Calculated properties

At the DFT-r2SCAN level, GaNi2Pu (Pmma, orthorhombic) shows a unit cell volume (8 atoms) of 129.7 Å³. According to DFT-r2SCAN, GaAuBa (Pnma, orthorhombic) has a unit-cell volume of 311.3 Å³ and a number of atoms in the cell of 12.